Computed values

We ran PBE+U on K2Bi2Ni2O7 (space group P-3m1) and found that its cell volume V (13 atoms) is 251.2 Å³.
We ran r²SCAN on Ti4RuO2 (space group I4/mmm) and found that its unit-cell volume (Z = 2) is 168.0 Å³ and its volume per atom is 12.00 Å³.
When LaCoBN (space group P4/nmm) is calculated with r²SCAN, the volume of the conventional unit cell (8 atoms) is 102.1 Å³.
When Fe9Co4Zn12 (space group I4/mmm) is calculated with r²SCAN, the unit-cell volume (50 atoms) is 631.0 Å³.
When Nb2WMo6 (space group C2/m) is calculated with r²SCAN, the unit cell volume is 290.1 Å³ and the number of formula units Z is 2.
We ran PBEsol on BaSrTa2O6 (space group Amm2) and found that its cell volume (20 atoms) is 264.4 Å³.
We ran PBEsol on Ti2CrPt (space group Ama2) (remark: not the ground state) and found that its volume of the conventional unit cell is 229.9 Å³ and its number of atoms in the cell is 16.
When silver lanthanum double molybdate (space group I-4) is calculated with PBEsol, the unit cell volume is 325.8 Å³ and the number of atoms in the cell is 24.
When GaCuSO (space group R3m) is calculated with MACE-MPA-0 (machine-learned potential), the cell volume (hexagonal axes) is 183.3 Å³, the number of atoms in the cell is 12 and the volume per atom is 15.27 Å³.
We ran PET-MAD-S 1.6 (machine-learned potential) on InGaPSb (space group P3m1) and found that its volume of the unit cell (4 atoms) is 109.5 Å³.
When C12H14CuO7P2 (space group C2/c) is calculated with r2SCAN+rVV10, the unit cell volume (144 atoms) is 1372 Å³.
When 3R-niobium disulphide is calculated with GFN1-xTB (tight binding) (remark: doubtful: it relaxed to a cell whose proportions differ from the given one's by over 8%), the conventional cell volume (hexagonal axes, Z = 3) is 143.5 Å³.
We ran r²SCAN on SrIrO4 (space group C2/c) and found that its volume of the unit cell is 361.2 Å³ and its number of formula units Z is 4.
When TbInZrS5 (space group Pnma) is calculated with r²SCAN, the cell volume is 714.6 Å³ and the number of atoms in the cell is 32.
We ran PET-OMat-S (machine-learned potential) on HfTiSi4 (space group Amm2) and found that its unit cell volume is 184.9 Å³, its number of formula units Z is 2 and its volume per atom is 15.41 Å³.
When NbSiAs (space group P4/nmm) is calculated with r²SCAN, the conventional cell volume (Z = 2) is 97.20 Å³.